the In<sub>5</sub>Pd<sub>2</sub>Sc<sub>4</sub> (210) surface (Pbam) was studied in DFT-r2SCAN, where its E<sub>surf</sub> equals 1.11 J m-2.